{"formula": "LaFe₂P₂", "sg": "I4/mmm, tetragonal", "xc": "r²SCAN", "root-mean-square displacement of La along one axis at 0 K [Å]": 0.036, "root-mean-square displacement of Fe along one axis at 0 K [Å]": 0.042, "root-mean-square displacement of P along one axis at 0 K [Å]": 0.049}